Calculated properties

Compound  Symmetry  Case  Functional  Lattice thermal conductivity along the a axis within a single 100 nm grain [W/(m·K)]  b-axis κ_ph within one 100 nm crystallite [W/(m·K)]  Lattice thermal conductivity κ_L of an individual 100 nm crystallite along the c axis [W/(m·K)]
Br2 Cl5 Mn2 Rb3  I4/mmm  for T = 300 K  r²SCAN+U+rVV10  1.0  1.0  0.42
Zn3BeSe4  I-42m  at 600 K  r²SCAN  3.9  3.9  3.5
olivine-type NaLuSiO4  -  for T = 600 K  r²SCAN  2.0  2.9  2.2
Li2CoSiO4  Pna21  at 300 K  r²SCAN+U  5.3  5.8  7.0